Calculated properties

Sr3O(CO4) [I4/mcm], O vacancy, site 16l at 0.12 0.62 0.33, in the growth that favours it most; r2SCAN with HSE06 band edges (remark: further charges may be stable); ΔE_f(q = +2) with the Fermi energy at the VBM -4.31 eV; ΔE_f(q = +1) with the Fermi energy at the VBM -0.93 eV; ΔE_f(q = 0) with the Fermi energy at the VBM 2.26 eV; ΔE_f(q = -1) with the Fermi energy at the VBM 8.03 eV; ΔE_f(q = -2) with the Fermi energy at the VBM 14.76 eV
tetragonal SrY₂PdO₅ [P4/mbm, #127]; DFT-r2SCAN; elastic modulus c11 216 GPa; elastic modulus c12 115 GPa; elastic modulus c13 86.6 GPa; elastic modulus c33 289 GPa; elastic modulus c44 29.6 GPa; elastic modulus c66 86.0 GPa
cubic CaYRh₄ [F-43m, #216]; PET-OMAD-S (machine-learned potential); volume per atom 17.1 A^3/atom
Bi2SiO5 [Cmc21]; DFT-HSE06; calculated direct band gap 4.02 eV; calculated energy gap including spin-orbit interaction 3.67 eV
hexagonal diamond Si [P63/mmc], -3.6% biaxial strain in the (11-20) plane, other dimensions held; DFT-r2SCAN; total energy per atom referenced to zero strain 43.38 meV atom⁻¹; direction-averaged in-plane stress σ_ip (positive for tension) -10.19 GPa
SiAs [R3m]; HSE06+D3; ΔE_f -0.07 eV/atom
orthorhombic MoCr₃B₄ [Imm2, #44]; DFT-r2SCAN; elastic modulus c11 515 GPa; elastic modulus c12 121 GPa; elastic modulus c13 139 GPa; elastic modulus c22 515 GPa; elastic modulus c23 153 GPa; elastic modulus c33 582 GPa
monoclinic Na₂CaPaS₄ [P2/m, #10]; r2SCAN shifted to the HSE06 gap; n(0) 2.12; optical permittivity ε_opt 4.48; optical constant n at 589 nm 2.23; Δn (long-wavelength limit) 0.122; birefringence at 589 nm 0.184; energy at which direct absorption first reaches 1 per micrometre 2.33 eV